Ba2ZrS2Te2 (I4/mmm) / SevenNet-0 (machine-learned potential) / conventional cell volume (14 atoms) 452.9 Å³
NaOH (sodium hydroxide) (Pbcm) / HSE06 / unit-cell volume (Z = 4) 116.6 Å³
Au3Cu3In2 (Amm2) / r2SCAN / conventional cell volume (Z = 2) 263.4 Å³
TiSiO4 (P21/c) / PBEsol+U / unit cell volume (12 atoms) 109.9 Å³